Simulation summary

[MACE-MPA-0+D3(BJ) (machine-learned potential)] silicon diselenide (SiSe₂) (space group I4̄2d, #122): minimum optical phonon frequency ω_min at the Γ point (imaginary modes negative) = 66.55 cm⁻¹